formula & symmetry & system & method & remark & result \\
\hline
Mg$_{4}$TeSe$_{3}$ & No. 215 & - & r2SCAN meta-GGA & - & r2SCAN high-frequency relative permittivity 4.46 \\
Pb$_{3}$SSe$_{2}$ & No. 12 & - & r2SCAN meta-GGA & - & calculated bandgap energy 0.7 eV \\
amorphous (SiO$_{2}$)$_{0.83}$(P$_{2}$O$_{5}$)$_{0.105}$(Li$_{2}$O)$_{0.064}$ & - & - & r²SCAN+rVV10 & a learned potential made the glass; this method failed its lab check; its conductivities tend to be low & Allen–Feldman thermal conductivity κ$_{AF}$ at T = 100 K 0.411 W/(m·K); Allen–Feldman thermal conductivity κ$_{AF}$ at T = 150 K 0.567 W/(m·K); Allen–Feldman thermal conductivity κ$_{AF}$ at T = 200 K 0.679 W/(m·K); Allen–Feldman thermal conductivity κ$_{AF}$ at T = 250 K 0.760 W/(m·K); Allen–Feldman thermal conductivity κ$_{AF}$ at T = 400 K 0.909 W/(m·K); Allen–Feldman thermal conductivity κ$_{AF}$ at T = 500 K 0.963 W/(m·K) \\
Ba6SnN2 & C2/c & - & r²SCAN+rVV10 & - & ΔE$_{hull}$ 72 meV/atom; atomization energy per atom 3.57 eV atom⁻¹; theoretical density 4.86 g cm⁻³; ΔH$_{f}$ (incl. SOC) -0.633 eV atom⁻¹ \\
Cu$_{2}$AgPS$_{4}$ & No. 31 & conduction electrons & r²SCAN with spin–orbit coupling & - & 900 K Seebeck coefficient when doped to 1e+18 carriers per cubic centimeter -655 μV K⁻¹; 900 K Seebeck coefficient when doped to 1e+19 carriers per cubic centimeter -460 μV K⁻¹; 900 K Seebeck coefficient when doped to 1e+20 carriers per cubic centimeter -282 μV K⁻¹; 900 K Seebeck coefficient when doped to 1e+21 carriers per cubic centimeter -137 μV K⁻¹ \\
PdSO$_{4}$ & No. 15 & Cu$_\text{i}$ defect & r²SCAN with HSE06 band edges & further charges may be stable & unpaired electron count at charge +1 0.00; unpaired electron count at charge 0 1 \\
NpPmO$_{4}$ & No. 127 & - & r2SCAN meta-GGA & - & m*$_{DOS}$ (electrons) 2.1 mₑ; effective density of states in the conduction band at room temperature 7.8e+19 cm^-3; spacing of the two lowest conduction bands in the spin channel of the CBM 0.20 eV; E$_{CBM}$(opposite spin) − E$_{CBM}$ 0.42 eV; hole eff. mass 4.0 mₑ; hole DOS effective mass 4.1 mₑ \\
AgCeBaS$_{3}$ & No. 63 & - & r²SCAN+rVV10 & - & calculated bandgap energy 0.7 eV \\
ErTlRb$_{2}$F$_{6}$ & No. 14 & - & HSE06 hybrid DFT & 4f levels left out & calculated smallest direct gap 6.39 eV \\
SrTl$_{2}$Se$_{2}$ & No. 166 & - & HSE06+D3 & - & calculated bandgap energy 1.7 eV \\
Ti$_{4}$CaO$_{8}$ & No. 2 & - & r²SCAN+U & - & rms vibrational amplitude of calcium along a single axis at T = 298 K 0.096 Å; rms vibrational amplitude of titanium along a single axis at T = 298 K 0.074 Å; rms vibrational amplitude of oxygen along a single axis at T = 298 K 0.080 Å \\
Fd-3m HfMo2(100) on I4/mmm Ca4Sb2O(001) & - & - & r²SCAN+rVV10 & - & d$_{min}$ (film–substrate) 2.85 Å; dipole potential step across the interface 0.64 eV \\
Ir$_{4}$Ba$_{3}$Si$_{16}$ & No. 139 & - & r2SCAN meta-GGA & - & unscreened Drude plasma energy 3.32 eV; minimum principal-axis bare plasma energy ħω_p,min 2.99 eV; lowest-energy plasmon 15.45 eV; LSPR quality factor −ε′/ε″ (λ = 633 nm) 0.08; solar absorptance at zero transmittance 41 %; daylight transmittance of a 10 nm film 31 % \\
Cu$_{2}$Pd$_{3}$Mo & No. 123 & - & r2SCAN meta-GGA & metallic, and in good metals electrons carry most of the heat & ratio of bulk to shear moduli (K/G) 2.57; longitudinal speed of sound 5.23 km s⁻¹; transverse elastic wave velocity v$_{t}$ 2.65 km s⁻¹; Debye velocity 2.97 km s⁻¹; Θ$_{D}$ 368 K; amorphous limit of the lattice thermal conductivity 1.0 W/(m·K) \\
ZnCu$_{2}$SiTeS$_{3}$ & No. 8 & N$_\text{Te}$ defect & DD-RSH-CAM & - & ε(1−/0) − E$_{v}$ 0.11 eV; E$_{c}$ − ε(1−/0) 2.05 eV \\
HfLaNO$_{2}$ & No. 51 & - & DFT (PBEsol) & - & harmonic average of the effective mass of holes over crystal directions 0.580 mₑ \\
AlZn$_{2}$Pd & No. 123 & - & r2SCAN meta-GGA & - & magnitude of e²qQ/h at the Zn site 2.75 MHz; highest-frequency Zn NQR line 0.771 MHz; aluminum electric field gradient (V$_{zz}$) 0.70 ×10²¹ V/m²; EFG asymmetry parameter η at the Al site 0.00; magnitude of e²qQ/h at the Al site 2.48 MHz; highest-frequency Al NQR line 0.743 MHz \\
InFeLa$_{3}$S$_{7}$ & No. 173 & - & r2SCAN meta-GGA & - & mean Bader basin volume V$_{Bader}$ of La 20.9 Å^3; mean Bader basin volume V$_{Bader}$ of Fe 11.2 Å^3; mean Bader basin volume V$_{Bader}$ of In 17.3 Å^3; mean Bader basin volume V$_{Bader}$ of S 27.6 Å^3 \\
Pu$_{2}$YK$_{3}$O$_{9}$ & No. 5 & - & r²SCAN+U & - & yttrium electric field gradient (V$_{zz}$) -1.68 ×10²¹ V/m²; EFG asymmetry parameter η at the Y site 0.67 \\
KCeMnWO6 & R3m & - & r²SCAN+U & - & magnitude of the spin contribution to the cerium magnetic moment in the presence of SOC 0.94 μB; magnitude of the spin contribution to the manganese magnetic moment in the presence of SOC 4.11 μB \\
BP (100)/Ca$_{4}$Sb$_{2}$O (001), lattice match 2 & - & - & r²SCAN+rVV10 & - & work of separation 1.61 J m⁻²; d$_{min}$ (film–substrate) 2.26 Å; dipole potential step across the interface 1.63 eV \\
MnMg$_{5}$Se$_{6}$ & No. 12 & - & r2SCAN meta-GGA & - & ⟨q$_{Bader}$⟩(Mg) 1.69 e; ⟨q$_{Bader}$⟩(Mn) 1.22 e; ⟨q$_{Bader}$⟩(Se) -1.61 e \\
SrAu2Zn2 & I4/mmm & - & r2SCAN meta-GGA & - & partial DOS of Sr 4d states at E$_{F}$ per eV and Sr atom 0.61; partial DOS of Au 5d states at E$_{F}$ per eV and Au atom 0.054; partial DOS of Zn 3d states at E$_{F}$ per eV and Zn atom 0.004 \\
CoEuGe$_{3}$ & No. 107 & - & HSE06 hybrid DFT & - & magnetic moment 1.3 Bohr magnetons per atom \\